Calculated properties

With r²SCAN, we obtain for AuCo2Hf5 [I4/mcm] an interband ε2 (0.5 eV) of 68, an interband ε2 (0.75 eV) of 47, an interband ε2 (1 eV) of 34, an interband ε2 (1.25 eV) of 30, an interband ε2 (1.5 eV) of 28 and an interband ε2 (2 eV) of 23. Calculations on MnY6Si2S14 [P3] with r²SCAN (remark: the magnetic order is undecided) yield a net magnetic moment of 0.2 μB/atom. With HSE06 with spin–orbit coupling, we obtain for hole-type charge carriers in IrAsS [Pca2_1] a highest power factor over relaxation time (300 K) of 26 ×10¹⁰ W/(m K² s), a highest power factor over relaxation time (600 K) of 58 ×10¹⁰ W/(m K² s) and a highest power factor over relaxation time (900 K) of 78 ×10¹⁰ W/(m K² s). Calculations on Pd2RhCoAs2 [P-4m2] with r²SCAN yield a reflectance (450 nm) of 45 %, a reflectance (550 nm) of 51 %, a reflectance (633 nm) of 54 % and a reflectance (650 nm) of 54 %. With r²SCAN, we obtain for ScLa2SbO7 [Imma] a mean longitudinal polar phonon of 64 meV. Calculations on C5H6ClNO4S2 [P2_1/c] with r2SCAN+rVV10 yield a field gradient Vzz (N) of -7.12 ×10²¹ V/m², a field gradient's asymmetry (N) of 0.41, a quadrupole coupling size (N) of 3.52 MHz, a highest NQR line (N) of 3.00 MHz, a field gradient Vzz (Cl) of 31.8 ×10²¹ V/m² and a field gradient's asymmetry (Cl) of 0.16. Calculations on MgCu2SiSe4 [I-42m] with r²SCAN yield a net magnetic moment of 0.0 μB/atom. Calculations on CaC2O2N2 [R3c] with r²SCAN yield an energy above hull of 6 meV/atom, a cohesive energy of 6.00 eV/atom and a density of 2.68 g/cm³. Calculations on TiNbIn2 [P4/mmm] with r²SCAN yield an absorption of a small sphere in water (400 to 700 nm) of 15 μm²/μm³ and an absorption of a small sphere in water (700 to 1350 nm) of 6.3 μm²/μm³. With r²SCAN, we obtain for YP5O14 [C2/c] a formation energy of -2.5 eV/atom. With r²SCAN, we obtain for LiLa(CO3)2 [C2/c] a highest polar longitudinal frequency of 1636 cm-1. Calculations on a random alloy of Lu0.25Sc0.75VO4 [I41/amd] with r²SCAN yield a mean nearest neighbour distances (Lu–O) of 2.31 Å and a mean nearest neighbour distances (Sc–O) of 2.25 Å. Calculations on AlPtRh2 [Cmmm] with r²SCAN yield a states at the Fermi level per eV per atom of its element (Rh 4d) of 0.81, a states at the Fermi level per eV per atom of its element (Pt 5d) of 0.75 and a states at the Fermi level per eV per atom of its element (Al 3p) of 0.18. With r²SCAN, we obtain for Zn3Co2Mn [Cmmm] (ε_biax = -0.5% in the (001) plane) a calculated band gap of 0.0 eV. Calculations on V10BaO17 [C2/c] with r2SCAN+U shifted to the HSE06 gap yield a calculated onset above band gap of 0.08 eV, an onset of direct absorption at 10 per μm of 2.24 eV, a direct absorption at 589 nm of 3.5 per μm and an efficiency of an ideal solar cell 0.5 μm thick by direct absorption of 21.1 %. Calculations on Bi2LaCs3S6 [C2/m] with r2SCAN shifted to the HSE06 gap with spin–orbit coupling yield a refractive index at long wavelengths of 2.58, an electronic permittivity of 6.65, a refractive index at 589 nm of 2.92, a birefringence at long wavelengths of 0.185, a birefringence at 589 nm of 0.302 and an onset of direct absorption at 1 per μm of 2.50 eV. With HSE, we obtain for Si on Al's site in amorphous Al2O3 (mean over sites) (remark: this method missed its lab check; a learned potential made the glass) a vertical level above valence band (charge 0 to +1) of 2.71 eV, a vertical level below conduction band (charge 0 to +1) of 2.73 eV, a vertical level above valence band (charge -1 to 0) of 1.38 eV and a vertical level below conduction band (charge -1 to 0) of 4.08 eV. With r2SCAN with spin–orbit coupling, we obtain for Bi2TeSe2 [R3m] (remark: The undoped crystal's own electrons and holes change the coefficient by 10 μV/K or more up to 10¹⁸ per cm³ at 300 K, up to 10¹⁹ at 600 K and up to 10²⁰ at 900 K, and the second set's often at heavier doping and lower temperature too. Those values, of which some even have their sign reversed, hang on the gap, and on giving electrons and holes the same relaxation time. r2SCAN usually makes a gap too narrow. HSE06 gives these bands a gap of 0.05 eV) a undoped Seebeck coefficient with scattering by density of states (300 K) of -130 μV/K, a undoped Seebeck coefficient with scattering by density of states (600 K) of -98 μV/K and a undoped Seebeck coefficient with scattering by density of states (900 K) of -79 μV/K. With r²SCAN, we obtain for PuAg3Li2O6 [C2/m] (for T = 300 K) a frequency below which heat is carried (50%) of 45 cm-1 and a frequency below which heat is carried (90%) of 134 cm-1. Calculations on C4H16Mn2N2O14P2 [P21/c] with r2SCAN+U+rVV10 yield an elastic constant (C11) of 58.6 GPa, an elastic constant (C12) of 16.3 GPa, an elastic constant (C13) of 30.7 GPa, an elastic constant (C22) of 51.0 GPa, an elastic constant (C23) of 29.5 GPa and an elastic constant (C33) of 74.9 GPa. With r²SCAN, we obtain for B2 ThSe a unscreened plasma energy of free electrons of 4.89 eV, a lowest plasmon of 10.96 eV, a plasmonic quality −ε1/ε2 at 633 nm of 0.42, a sunlight absorbed by an opaque piece of 46 %, a daylight through a 10 nm film of 48 % and a mean interband ε2 from 800 to 2500 nm of 23. With r2SCAN0, we obtain for Al2FeO4 [Fd-3m] a calculated band gap of 4.6 eV. With PBEsol+D3, we obtain for wurtzite AlN [P63mc] (+3% shear strain between [1-100] and [11-20]) an energy relative to the unstrained cell of 3.546 meV/atom and a shear stress of 3.640 GPa. With r2SCAN+U, we obtain for WCr2O6 [P321] a largest atomic moment of 2.48 μB, a magnetisation of 0.75 T and a lead of parallel spins over the best other order of 7 meV per magnetic atom. In the lab, WCr2O6 (tetragonal, P42/mnm) shows an ordered moment of 2.1 μB (for Cr, neutron diffraction). With r²SCAN, we obtain for GaRhRuTi (110) [F-43m] (outermost layer GaRhRuTi, subsurface GaRhRuTi) a work function of 4.5 eV. With r²SCAN, we obtain for ZrMgSc2C [P4/mmm] an absorption of a small sphere in water (400 to 700 nm) of 16 μm²/μm³ and an absorption of a small sphere in water (700 to 1350 nm) of 5.7 μm²/μm³. Calculations on Zn4Cd2SeTe5 [P3m1] with LDA yield a volume of 28 Å³/atom. With r2SCAN+rVV10, we obtain for NpH3CPO5 [P-1] a formation energy of -1.8 eV/atom. Calculations on Cu2CdSiSe4 [Pmn21] with HSE yield a formation energy of -0.5 eV/atom. Calculations on NiFe3 [Fm-3m] with r²SCAN yield a unscreened plasma energy of free electrons of 6.75 eV, a lowest plasmon of 7.03 eV, a plasmonic quality −ε1/ε2 at 633 nm of 0.29, a sunlight absorbed by an opaque piece of 33 %, a daylight through a 10 nm film of 19 % and a mean interband ε2 from 800 to 2500 nm of 28. Calculations on Te vacancy in Ag2CdGeTe3Se [Cm] (site 4b at 0.12 0.23 0.73, in the growth that favours it most) with r2SCAN+rVV10 with HSE06 band edges (remark: further charges may be stable) yield a formation energy with Fermi level at valence band top (charge +2) of 1.88 eV, a formation energy with Fermi level at valence band top (charge +1) of 1.91 eV and a formation energy with Fermi level at valence band top (charge 0) of 1.60 eV. With r2SCAN+rVV10, we obtain for a lanthanum atom occupying a strontium lattice site in Ni4Sr3Sb4 [I-42m] (on 1 of 9 sublattice sites) a density of states within about 0.4 eV of the Fermi level of 0.630 states/eV per atom.